Calculated properties

Migration of the $\mathrm{Y_{Sn}}$–$\mathrm{V_{Sn}}$ pair in tin oxide SnO$_2$ (rutile, q=-5) was studied in RPA+ on r²SCAN's orbitals (remark: r2SCAN's barrier changed by -0.40 eV from the smaller supercell to the larger, so it may not be converged in the cell's size; The guest and the vacancy have formal charges of one sign, so they may repel, and be kept together only by the definition; this method missed its lab check), where its three-dimensional diffusion barrier equals 2.49 eV. Fe migration by the interstitial mechanism in AlAs (zinc-blende, charge +1, unpaired electrons: 3) was studied in RPA+ on r²SCAN's orbitals, where its three-dimensional diffusion barrier equals 0.58 eV. Within DFT-r2SCAN, Br migration by the interstitial mechanism in WS2 (space group P63/mmc) (bulk 2H, charge -1) (remark: r2SCAN's barrier changed by -0.40 eV from the smaller supercell to the larger, so it may not be converged in the cell's size) is found to have a migration energy barrier E$_m$ parallel to the (0 0 1) plane of 1.24 eV. Within HSE06 on a learned potential's paths, Mg diffusing interstitially in trigonal ordered Mg$_{0.125}$Zn$_{0.875}$O (space group P3m1) (ion charge: 2, path: the easiest) is found to have a diffusion energy barrier of 1.10 eV.